DFT results

Compound	Space group	Functional	Result
Al2In2N3As	Cm	r2SCAN meta-GGA	unit cell volume (Z = 2) 248.7 Å³; volume per atom 15.55 Å³
Al4Zn2Pr2SiGe	Amm2	DFT (PBEsol)	unit cell volume 369.9 Å³; number of formula units Z 2